r2SCAN+rVV10 gives Na$_{8}$PaO$_{6}$ (space group R$\bar{3}$, rhombohedral) an energy cost of exfoliation per unit area (ΔE$_{exf}$) of 24.7 meV Å⁻², an exfoliation energy of 51 meV/atom, a monolayer DOS at E$_{F}$ of 0.17 per eV per atom, a monolayer work function of 2.79 eV and a net magnetic moment of the monolayer of 0.48 μB per formula unit.
r²SCAN gives Zr$_{4}$MnGa$_{3}$ (space group Pmm2, orthorhombic) an electronic density of states at the Fermi level N(E$_{F}$) of 0.60 per eV per atom.
r2SCAN+rVV10 gives RbNaAgAs (space group P21/m) an atomic volume of 27.4 Å3/atom.
r2SCAN+rVV10 gives haydeeite (Cu$_{3}$Mg(OH)$_{6}$Cl$_{2}$) (at 300 kelvin) a median mean free path Λ of thermal energy carriers of 31 nm, a median v$_{g}$ of heat-carrying phonons of 2.9 km s⁻¹ and a median lifetime of the phonons responsible for heat conduction of 8.7 ps.
r2SCAN+rVV10 predicts that C$_{14}$H$_{6}$Ag$_{2}$N$_{2}$NiO$_{10}$ (space group P$\bar{1}$, triclinic) has a hole eff. mass (5° from c) of 1.7 mₑ, an effective hole mass 16° away from the [1$\bar{1}$0] direction of 8.5 mₑ and an effective hole mass 18° away from the [110] direction of 42 mₑ.
r2SCAN+rVV10 gives the (331) surface of antifluorite Rb2Se (space group Fm-3m) (ending in Rb over Se) a surface relaxation Δz of the outer Rb atoms (relative to the slab center, outward positive) of 0.02 angstrom.
r²SCAN gives Sr$_{2}$La$_{3}$Si$_{7}$ (space group P$\bar{6}$2m, hexagonal) an unscreened plasma frequency of 2.09 eV, an RMS Fermi velocity of 3.40 ×10⁵ m/s, a product of resistivity and mean free path of 43.2 ×10⁻¹⁶ Ω m², a plasma frequency along the direction where it is lowest of 1.24 eV, a maximum plasma frequency of 3.17 eV and a best-axis ρλ of 18.4 ×10⁻¹⁶ Ω m².
HSE predicts that Cs6Au2BrCl3 (space group C2/m) has a theoretical bandgap of 3.74 eV.
r2SCAN+U+rVV10 predicts that K$_{2}$TlTiCl$_{6}$ (space group P$\bar{1}$, triclinic) has a convex hull distance ΔE$_{hull}$ of 40 meV/atom, a D$_{calc}$ of 3.12 g cm⁻³ and a formation energy with SOC of -1.873 eV/atom.
GGA-PBEsol predicts that IrRhPt$_{10}$ (space group I4/mmm, tetragonal) has a formation enthalpy of 0.01 eV/atom.
LDA predicts that MgPb$_{3}$S$_{4}$ (space group C2/m, monoclinic) has a harmonic mean of the directional hole effective masses of 0.226 mₑ.
r2SCAN+U predicts that Mg$_{3}$Ti$_{4}$(PO$_{4}$)$_{6}$ (space group P$\bar{1}$, triclinic) has a 44 component of the elastic stiffness tensor in Voigt notation of 70.8 GPa, a 55 component of the elastic stiffness tensor in Voigt notation of 53.4 GPa, a 66 component of the elastic stiffness tensor in Voigt notation of 52.7 GPa, a 14 component of the elastic stiffness tensor in Voigt notation of -6.5 GPa, a 15 component of the elastic stiffness tensor in Voigt notation of -12.5 GPa and a 16 component of the elastic stiffness tensor in Voigt notation of 5.5 GPa.
r2SCAN+U+rVV10 predicts that CsNaVCl$_{6}$ (space group C2, monoclinic) has a m*$_{DOS}$ (electrons) of 6.0 mₑ, an effective density of states for electrons at T = 300 K of 3.7e+20 per cm³, a splitting between the lowest CB and the next like-spin CB of 0.02 eV, a separation between the spin-up and spin-down conduction band minima of 0.80 eV, an effective hole mass of 6.7 mₑ and a m$_{dh}$* of 3.4 mₑ.
r²SCAN gives MgNi$_{2}$Ir (space group Cmmm, orthorhombic) a Ni 3d contribution to N(E$_{F}$) in states per eV per Ni atom of 0.96 and an Ir 5d contribution to N(E$_{F}$) in states per eV per Ir atom of 1.13.
r2SCAN shifted to the HSE06 gap + spin-orbit coupling predicts that RbNaTl2I4 (space group P2/m) has a direct absorption onset at α = 1 μm⁻¹ of 3.22 eV, a theoretical optical absorption onset relative to E$_{g}$ of 0.14 eV, a direct absorption onset at α = 10 μm⁻¹ of 3.88 eV, an α$_{dir}$(589 nm) of 0.00 per μm and an ideal solar cell efficiency for a 0.5 μm thick absorber with direct absorption only of 2.7 %.
r²SCAN gives Sr4Rh3C5 (space group C2/m) a color coordinate L* of 67, an a* of -1, a color parameter b* of 1 and a CIELAB chroma C* of 1.
r2SCAN0 gives YCd4O(BO3)3 (space group Cm) a theoretical lowest direct bandgap of 5.09 eV.
GGA-PBEsol gives TiSiO$_{4}$ (space group Cmmm, orthorhombic) an electron effective mass m* of 0.82 mₑ.
r²SCAN gives Sr2Pd3AgSn4 (space group P-4m2) an optical reflectivity R at 450 nm of 44 %, an optical reflectivity R at 550 nm of 64 %, an optical reflectivity R at 633 nm of 70 % and an optical reflectivity R at 650 nm of 71 %.
HSE06 + spin-orbit coupling gives AgHg2GaS4 (space group I-42m) an intrinsic Seebeck coefficient at 900 K of -509 μV/K.
r2SCAN+U predicts that MgFeF5 (space group P21/c) has an rms displacement of Mg along the a axis at 298 K of 0.084 angstrom, an rms displacement u$_{rms}$ of Mg along [010] at T = 298 K of 0.084 angstrom, a root mean square atomic displacement (Mg, ∥ c, 298 K) of 0.106 angstrom, an rms displacement of Fe along the a axis at 298 K of 0.075 angstrom, an rms displacement u$_{rms}$ of Fe along [010] at T = 298 K of 0.072 angstrom and a root mean square atomic displacement (Fe, ∥ c, 298 K) of 0.076 angstrom.
GGA-PBEsol gives CrRhNi2 (space group F222) (+1.2% biaxial strain in the (001) plane) (remark: doubtful: it relaxed to a cell whose proportions differ from the given one's by over 8%) a D(E) averaged from about 0.4 eV below to about 0.4 eV above E$_{F}$ of 1.263 states/eV per atom, a highest spin moment of any atom of 1.424 Bohr magnetons and a direction-averaged in-plane stress σ$_{ip}$ (positive for tension) of 3.940 GPa.
r²SCAN gives Pb$_{3}$GeO$_{5}$ (space group P2$_{1}$, monoclinic) a shear modulus of 25.3 GPa, a Young's modulus of elasticity of 59.5 GPa, a Poisson ratio of 0.17, a D$_{calc}$ of 8.28 g cm⁻³, a modulus of hydrostatic compression of 30.2 GPa and a universal elastic anisotropy index of 0.36.
r²SCAN predicts that CsAlF$_{4}$ (space group P4/mmm, tetragonal) has an orientationally averaged electronic relative permittivity ε$_{r}$,∞ of 2.180, a n$_{∞}$ (orientational average) of 1.477 and a birefringence n$_{∥}$ − n$_{⊥}$ relative to the optic axis of -0.025.